Re2RuO6 [P321] by r2SCAN+DMFT at 600 K => percentage of magnetic-ion-derived states at the poorer edge of the DMFT gap Eg, reported as 0 if Eg is zero or set by a wide band 0.00 %
GaCo2Fe8 [C2/m] by PBEsol+DMFT at 600 K with a fixed double counting => percentage of magnetic-ion-derived states at the poorer edge of the DMFT gap Eg, reported as 0 if Eg is zero or set by a wide band 0.00 %, DMFT lasting moment m averaged over the Fe sites 1.89 μ_B
ZnMn3NbHf [P63mc], double counting: fixed, bands: r2scan, kelvin: 600 by r2SCAN+DMFT at 600 K with a fixed double counting => percentage of magnetic-ion-derived states at the poorer edge of the DMFT gap Eg, reported as 0 if Eg is zero or set by a wide band 0.00 %
Fe2ThGeC [Cmcm], double counting: fixed, bands: pbesol, kelvin: 600 by PBEsol+DMFT at 600 K with a fixed double counting => percentage of magnetic-ion-derived states at the poorer edge of the DMFT gap Eg, reported as 0 if Eg is zero or set by a wide band 0.00 %
AlNiLa3Se7 [P63], double counting: fixed, bands: pbesol, kelvin: 600 by PBEsol+DMFT at 600 K with a fixed double counting => percentage of magnetic-ion-derived states at the poorer edge of the DMFT gap Eg, reported as 0 if Eg is zero or set by a wide band 0.00 %
NiZr2Hf [Cmcm], double counting: fixed, bands: r2scan, kelvin: 600 by r2SCAN+DMFT at 600 K with a fixed double counting => percentage of magnetic-ion-derived states at the poorer edge of the DMFT gap Eg, reported as 0 if Eg is zero or set by a wide band 0.00 %
Co2YSi [Pnma], double counting: fixed, bands: r2scan, kelvin: 600 by r2SCAN+DMFT at 600 K with a fixed double counting => percentage of magnetic-ion-derived states at the poorer edge of the DMFT gap Eg, reported as 0 if Eg is zero or set by a wide band 0.00 %
Ruddlesden-Popper Mo2Sr3O7 [I4/mmm] by r2SCAN+DMFT at 600 K => percentage of magnetic-ion-derived states at the poorer edge of the DMFT gap Eg, reported as 0 if Eg is zero or set by a wide band 0.00 %